DFT results

With DFT (r2SCAN), we obtain for CaBiVO5 (P-1) a 45 component of the elastic stiffness tensor in Voigt notation of -21.0 GPa, a 46 component of the elastic stiffness tensor in Voigt notation of 3.9 GPa and a 56 component of the elastic stiffness tensor in Voigt notation of -7.3 GPa.
With r2SCAN+rVV10, we obtain for CuGeSe3 (C2/m) a 11 component of the elastic stiffness tensor in Voigt notation of 55.3 GPa, a 12 component of the elastic stiffness tensor in Voigt notation of 15.2 GPa, a 13 component of the elastic stiffness tensor in Voigt notation of 13.9 GPa, a 22 component of the elastic stiffness tensor in Voigt notation of 134 GPa, a 23 component of the elastic stiffness tensor in Voigt notation of 27.0 GPa and a 33 component of the elastic stiffness tensor in Voigt notation of 44.8 GPa.
With r2SCAN+U, we obtain for chromium tantalate (C2/m) a 44 component of the elastic stiffness tensor in Voigt notation of 50.8 GPa, a 55 component of the elastic stiffness tensor in Voigt notation of 55.9 GPa, a 66 component of the elastic stiffness tensor in Voigt notation of 55.9 GPa, a 15 component of the elastic stiffness tensor in Voigt notation of -2.7 GPa, a 25 component of the elastic stiffness tensor in Voigt notation of -7.2 GPa and a 35 component of the elastic stiffness tensor in Voigt notation of 7.5 GPa.
With DFT (r2SCAN), we obtain for K2NiF4-type dicalcium silicate a 11 component of the elastic stiffness tensor in Voigt notation of 291 GPa, a 12 component of the elastic stiffness tensor in Voigt notation of 98.2 GPa, a 13 component of the elastic stiffness tensor in Voigt notation of 114 GPa, a 33 component of the elastic stiffness tensor in Voigt notation of 318 GPa, a 44 component of the elastic stiffness tensor in Voigt notation of 111 GPa and a 66 component of the elastic stiffness tensor in Voigt notation of 154 GPa.